Calculated properties

Formula, Symmetry, Case, Functional, r²SCAN-calculated harmonic lattice heat capacity Cv at 298 K [J/(mol K)]
Cd2ZnTe2Se, Cmc21, -, "r²SCAN+rVV10, harmonic, at constant volume", 144.6
tetracalcium trialuminate (Ca4Al6O13), "I4̄3m, no. 217", -, "r²SCAN, harmonic, at constant volume", 398
SnGe₅Si₄, "I4̄, no. 82", -, "r²SCAN, harmonic, at constant volume", 219
Li₂Ni₂Ga₃, "R3̄m, no. 166", -, "r²SCAN, harmonic, at constant volume", 156.8
SrAu10Zn2, Fmmm, -, "r²SCAN, harmonic, at constant volume", 318
Sc₂NbB₅, "Cmcm, no. 63", -, "r²SCAN, harmonic, at constant volume", 131.2
Mn₂Ir, "Cmmm, no. 65", -, "r²SCAN, harmonic, at constant volume", 69.9
Nb₃Te₄Se₂, "C2/m, no. 12", -, "r²SCAN+rVV10, harmonic, at constant volume", 213.3
La2RuRh4B4, Fmmm, -, "r²SCAN, harmonic, at constant volume", 229
CuZn₇, "Fm3̄m, no. 225", -, "r²SCAN, harmonic, at constant volume", 192.8
Pb₃TiO₅, "P2₁/m, no. 11", -, "r²SCAN+rVV10, harmonic, at constant volume", 188.1
In₄C₄PH₁₂ClF₁₂, "F4̄3m, no. 216", -, "r²SCAN, harmonic, at constant volume", 517
Pt₁₆Sn₁₆S₁₅, "R3, no. 146", -, "r²SCAN, harmonic, at constant volume", 1090
ZnSnBi₂, "I4̄2d, no. 122", -, "r²SCAN, harmonic, at constant volume", 97.2
PdHg, "P2₁3, no. 198", -, "r²SCAN, harmonic, at constant volume", 49.0
CsSr2As, R-3m, -, "r²SCAN+rVV10, harmonic, at constant volume", 98.0
PbThMo₁₀Re₂Se₆S₁₀, "P1̄, no. 2", element: Th, "r²SCAN, harmonic, at constant volume", 669
MnCo2Ga3, P4/mmm, -, "r²SCAN, harmonic, at constant volume", 139.8
TiVB₄, "P6/mmm, no. 191", -, "r²SCAN, harmonic, at constant volume", 87.6
LaBiTh2O4, P4/nmm, -, "r²SCAN, harmonic, at constant volume", 173.6
langasite-type STGS (Sr3Ga3TaSi2O14), -, -, "r²SCAN, harmonic, at constant volume", 416
Zr₃ZnO, "Cmcm, no. 63", -, "r²SCAN, harmonic, at constant volume", 113.0
NbNiSi₂, "P4/nmm, no. 129", -, "r²SCAN, harmonic, at constant volume", 86.0
HgBeTe₂, "I4̄2d, no. 122", -, "r²SCAN, harmonic, at constant volume", 91.2
Ca5Cu2Ga2As4S2, R-3m, -, "r²SCAN+rVV10, harmonic, at constant volume", 351
yttrium oxytungstate (Y2WO6), "P4₂/mnm, no. 136", -, "r²SCAN, harmonic, at constant volume", 173.7
Sr₂₃Ca₈YO₃₂, "P4/mmm, no. 123", -, "r²SCAN, harmonic, at constant volume", 1414
Sr₂ZnGeSi₂, "Pmm2, no. 25", -, "r²SCAN+rVV10, harmonic, at constant volume", 139.8
V3B2, P4/mbm, -, "r²SCAN, harmonic, at constant volume", 88.5
HfZr₄O, "C2/c, no. 15", element: O, "r²SCAN, harmonic, at constant volume", 136.8
Co₃Be₂B, "Cmmm, no. 65", -, "r²SCAN, harmonic, at constant volume", 114.0
barium yttrium oxide (BaY2O4), "Pnma, no. 62", element: Ba, "r²SCAN, harmonic, at constant volume", 147.7